Simulation summary

| Compound | Space group | Theory | Unit cell volume [Å³] | Number of atoms in the cell |
|---|---|---|---|---|
| PbTiS₃ | #38 | LDA | 213.6 | 10 |